DFT results

When NbMn4Al [F-43m] is calculated with WC (remark: other calculations of this phase find no net moment), the magnetic moment is 4.16 μB/formula unit.
When β-BaZn2P2 is calculated with HSEsol, the magnetic moment is 0.00 μB/formula unit.
When ErCrTeO6 [P-31c] is calculated with r2SCAN+U (remark: 4f moments left out), the magnetic moment is 0.00 μB/formula unit.
We ran HSE06 hybrid DFT on β-B2O3 [Cmc21] and found that its magnetic moment is 0.00 μB/formula unit.
When KC8 [R3m] is calculated with r2SCAN+rVV10, the magnetic moment is 0.00 μB/formula unit.
We ran r2SCAN+D4 on PSO2F5 [P1] and found that its magnetic moment is 0.00 μB/formula unit.
When γ-MnSe is calculated with SCAN (remark: not the ground state), the magnetic moment is 5.0 μB/formula unit.
We ran r2SCAN meta-GGA on Ba4HfAs4 [P-43n] and found that its magnetic moment is 0.00 μB/formula unit.
We ran r2SCAN meta-GGA on Laves phase KBi2 and found that its magnetic moment is 0.00 μB/formula unit.
We ran r2SCAN+rVV10 on HgInAlTe4 [I-4] and found that its magnetic moment is 0.00 μB/formula unit.
We ran r2SCAN meta-GGA on Hf3Be2Ge2 [Immm] and found that its magnetic moment is 0.00 μB/formula unit.
We ran DFT-LDA on VMo3Se7Te [P3m1] (remark: doubtful: the smearing may have much effect on the result; another spin order may be lower) and found that its magnetic moment is 0.56 μB/formula unit.